Calculated properties

When Ga2Al3Sb5 in C2 is calculated with PBEsol, the lowest optical phonon at the zone centre (negative if imaginary) is 67.56 cm⁻¹, the mean linear thermal expansion coefficient at 300 K is 4.625 10⁻⁶/K, the mean Grüneisen parameter at 300 K is 0.557, the heat capacity at constant pressure at 300 K is 232.3 J/(mol K) and the entropy at 298.15 K is 354.4 J/(mol K).
When MgPd2Al in Fm-3m, cubic is calculated with PET-OMAD-S (machine-learned potential), the lowest optical phonon at the zone centre (negative if imaginary) is 122.4 cm⁻¹, the mean linear thermal expansion coefficient at 300 K is 14.72 10⁻⁶/K, the mean Grüneisen parameter at 300 K is 2.147, the heat capacity at constant pressure at 300 K is 94.88 J/(mol K) and the entropy at 298.15 K is 128.20 J/(mol K).
We ran r2SCAN on Ca2Fe2C3 in C2/m and found that its energy above hull is 200 meV/atom, its cohesive energy is 5.19 eV/atom, its states at Fermi level is 0.31 per eV per atom, its unenhanced Sommerfeld coefficient is 5.18 mJ/(mol K²) and its density is 4.32 g/cm³.
When Zr5Mn7 in P-1, triclinic is calculated with r2SCAN, the energy above hull is 47 meV/atom, the cohesive energy is 4.36 eV/atom, the states at Fermi level is 0.87 per eV per atom, the unenhanced Sommerfeld coefficient is 24.5 mJ/(mol K²) and the density is 6.60 g/cm³.